Computed values

Compound; Symmetry; System; Theory; Result
Rb₂KCaCl₅; Immm, no. 71; -; r²SCAN+rVV10; "Rb-site V_zz -3.58 ×10²¹ V/m²; EFG asymmetry (Rb) 0.12; Rb quadrupolar coupling constant C_Q (absolute value) 11.6 MHz; highest-frequency Rb NQR line 5.80 MHz; K-site V_zz -0.70 ×10²¹ V/m²; EFG asymmetry (K) 0.96"
TbOs₂P; P2₁/c, no. 14; nonmagnetic calculation; DFT-r2SCAN; "crystal density 14.16 g/cm3; density of states at the Fermi level 0.706 per eV per atom"
RbSc₂Cl₆; C2/m, no. 12; -; DFT-HSE06; calculated E_g 1.6 eV
SrMgP₃O₂N₅; P2₁/c, no. 14; -; DFT-r2SCAN; "Sr-site V_zz -6.51 ×10²¹ V/m²; EFG asymmetry (Sr) 0.38; Sr quadrupolar coupling constant C_Q (absolute value) 48.0 MHz; highest-frequency Sr NQR line 7.90 MHz; Mg-site V_zz -1.58 ×10²¹ V/m²; EFG asymmetry (Mg) 0.53"
K₂CuF₄; I4/mmm, no. 139; -; DFT-r2SCAN; total magnetic moment per atom 0.1 μB per atom
ScPd3Sn; Cmcm; -; DFT-r2SCAN; "average QTAIM charge of Sc 1.64 e; average QTAIM charge of Pd -0.69 e; average QTAIM charge of Sn 0.42 e"
6H-perovskite Ba₃NiIr₂O₉; -; -; r²SCAN+U; electronic density of states at the Fermi level N(E_F) 0.43 per eV per atom
SrLu₂O₄; Fd-3m, no. 227; -; DFT-r2SCAN; "mean phonon frequency ⟨ω⟩ for Sr atoms 154 cm-1; mean phonon frequency ⟨ω⟩ for Lu atoms 135 cm-1; mean phonon frequency ⟨ω⟩ for O atoms 398 cm-1"